| crystal | symmetry | functional | result |
|---|---|---|---|
| Ba₂LaInO₅ | Cmc2₁ | DFT (r2SCAN) | occupation n_5p per Ba atom 5.9; Ba 5p-band center vs. VBM (occupied states) -10.63 eV; occupation n_5d per La atom 1.3; La 5d-band center vs. VBM (occupied states) -1.67 eV; occupation n_4f per La atom 0.3; La 4f-band center vs. VBM (occupied states) -0.78 eV |
| In₂Te₅(II) | C2/c | r2SCAN+rVV10 | occupation n_5s per In atom 1.1; In 5s-band center vs. VBM (occupied states) -5.80 eV; occupation n_5p per In atom 1.7; occupation n_5s per Te atom 1.8; Te 5s-band center vs. VBM (occupied states) -10.73 eV; occupation n_5p per Te atom 4.2 |
| Sr₂Mg₃Al | R3̄m | DFT (r2SCAN) | occupation n_3p per Al atom 3.4; centroid of the occupied Al 3p PDOS (E_F = 0) -1.67 eV |
| Rb2PuZrSe4 | P2/m | r2SCAN+rVV10 | occupation n_4p per Rb atom 6.0; centroid of the occupied Rb 4p PDOS (E_F = 0) -12.60 eV; occupation n_6d per Pu atom 2.0; occupation n_5f per Pu atom 5.5; centroid of the occupied Pu 5f PDOS (E_F = 0) -1.01 eV; occupation n_4d per Zr atom 2.7 |
| SrYAgTeSe₂ | Cmcm | r2SCAN+rVV10 | occupation n_4d per Ag atom 9.8; Ag 4d-band center vs. VBM (occupied states) -4.48 eV; occupation n_4d per Y atom 1.8; occupation n_5s per Te atom 1.8; Te 5s-band center vs. VBM (occupied states) -11.05 eV; occupation n_5p per Te atom 4.9 |
| HfZrGa₆ | P4/mmm | DFT (r2SCAN) | occupation n_4p per Ga atom 2.0; centroid of the occupied Ga 4p PDOS (E_F = 0) -4.37 eV |
| La3ScSn2 | Immm | DFT (r2SCAN) | occupation n_5s per Sn atom 1.4; centroid of the occupied Sn 5s PDOS (E_F = 0) -7.05 eV; occupation n_5p per Sn atom 3.1; centroid of the occupied Sn 5p PDOS (E_F = 0) -1.69 eV |
| GdGaGe₂O₇ | P2₁/c | DFT (r2SCAN) | occupation n_2p per O atom 5.0; O 2p-band center vs. VBM (occupied states) -2.26 eV |
| Mn3Cr3Sn2O16 | Cm | r2SCAN+U | occupation n_5p per Sn atom 0.8; Sn 5p-band center vs. VBM (occupied states) -5.03 eV; occupation n_2p per O atom 4.9; O 2p-band center vs. VBM (occupied states) -3.42 eV |
| NaTaVO₅ | C2/c | r2SCAN+U | occupation n_5d per Ta atom 2.3; Ta 5d-band center vs. VBM (occupied states) -5.78 eV; occupation n_3d per V atom 3.0; V 3d-band center vs. VBM (occupied states) -4.17 eV; occupation n_2p per O atom 4.9; O 2p-band center vs. VBM (occupied states) -4.38 eV |
| Ni2Au2In | Imma | DFT (r2SCAN) | occupation n_5p per In atom 2.4; centroid of the occupied In 5p PDOS (E_F = 0) -3.94 eV |
| Li₃Mg₂TaO₆ | C2/m | DFT (r2SCAN) | occupation n_5d per Ta atom 2.4; Ta 5d-band center vs. VBM (occupied states) -3.55 eV; occupation n_2p per O atom 5.2; O 2p-band center vs. VBM (occupied states) -1.86 eV |